First-principles data

r²SCAN gives tetragonal Ga3InBa2Ge4 (P-4m2, tetragonal) a unit cell volume of 240.3 Å³ and a number of formula units Z of 1.